DFT results

Ag1 Ga1 Mg1 Te3 [I-42d] was studied in r2SCAN+rVV10, where its total spin moment per formula unit equals 0.00 μB.
Within r2SCAN meta-GGA, S1 Si3 Zr5 [P6$_3$/mcm] is found to have a total spin moment per formula unit of 0.00 μB.
Within r2SCAN meta-GGA, half-Heusler ZrNiBi is found to have a total spin moment per formula unit of 0.00 μB.
Cu4 Ge4 U3 [Immm] was studied in r2SCAN meta-GGA, where its total spin moment per formula unit equals 0.00 μB.
Within DFT (PBE), NpB6 [Pm-3m] is found to have a total spin moment per formula unit of 0.00 μB.
Within r2SCAN+U, Cr3 Li4 Nb2 O16 Ti3 [Cm] (remark: the magnetic order is undecided) is found to have a total spin moment per formula unit of 4.00 μB.
Within r2SCAN meta-GGA, N31 Ti30 [P3m1] is found to have a total spin moment per formula unit of 0.00 μB.
Mn1 Ni1 O8 S2 [P-3m1] was studied in DFT (PBEsol) (remark: another spin order may be lower), where its total spin moment per formula unit equals 7.00 μB.
Within r2SCAN meta-GGA, HgCrO4 [Pnma] is found to have a total spin moment per formula unit of 0.00 μB.
As2 Se6 Sn1 Tl2 [P-3] was studied in r2SCAN+rVV10, where its total spin moment per formula unit equals 0.00 μB.
Within DFT-LDA, Cl4 F1 Na2 Ti1 [P4/mmm] (remark: another spin order may be lower) is found to have a total spin moment per formula unit of 1.00 μB.
Within DFT (PBEsol), Fe1 In2 Se4 [I-42m] (remark: other calculations of this phase find no net moment) is found to have a total spin moment per formula unit of 4.00 μB.